Ag2HgSiSe2S2 [C2] was studied in DFT (r2SCAN), where its mean force-constant self-term for Ag equals 47 N/m, its mean force-constant self-term for Hg equals 59 N/m, its mean force-constant self-term for Si equals 247 N/m, its mean force-constant self-term for Se equals 126 N/m and its mean force-constant self-term for S equals 142 N/m.
rhombohedral RhMgF6 [No. 148] was studied in DFT (r2SCAN), where its mean force-constant self-term for Mg equals 161 N/m, its mean force-constant self-term for Rh equals 763 N/m and its mean force-constant self-term for F equals 142 N/m.
monoclinic IrInF6 [No. 12] was studied in r2SCAN+rVV10, where its mean force-constant self-term for In equals 315 N/m, its mean force-constant self-term for Ir equals 639 N/m and its mean force-constant self-term for F equals 156 N/m.
Within DFT (r2SCAN), BaAs2O6 [C2/c] is found to have a mean force-constant self-term for Ba of 91 N/m, a mean force-constant self-term for As of 668 N/m and a mean force-constant self-term for O of 268 N/m.